{"formula": "orthorhombic KScZr₂O₆", "sg": "Amm2", "xc": "DFT-r2SCAN", "cell volume V (20 atoms) [Å³]": 282.4, "volume per atom [Å³]": 14.12}
{"formula": "ScPtBi", "sg": "F-43m", "xc": "DFT (LDA)", "cell volume V (Z = 4) [Å³]": 260.0, "volume per atom [Å³]": 21.67}
{"formula": "SrMnWO6", "sg": "P21/c", "xc": "r2SCAN+U", "cell volume V [Å³]": 448.6, "number of formula units Z": 4}
{"formula": "tetragonal TaSe₂", "sg": "P4₂/mnm", "xc": "DFT-r2SCAN", "cell volume V (6 atoms) [Å³]": 139.4}
{"formula": "TaNbC2", "sg": "P-6m2", "xc": "DFT (LDA)", "cell volume V [Å³]": 50.93, "number of atoms in the cell": 4}
{"formula": "tetragonal TaZr₂C₃", "sg": "P4/nmm", "xc": "DFT-r2SCAN", "cell volume V [Å³]": 148.3, "number of formula units Z": 2, "volume per atom [Å³]": 12.36}
{"formula": "tetragonal InSe", "sg": "I4/mcm", "xc": "MACE-MPA-0 (machine-learned potential)", "cell volume V (16 atoms) [Å³]": 468.7}
{"formula": "α-Ga2O3", "sg": "R-3c", "xc": "PET-OMAD-S (machine-learned potential)", "cell volume V (hexagonal axes, Z = 6) [Å³]": 291.7, "volume per atom [Å³]": 9.725}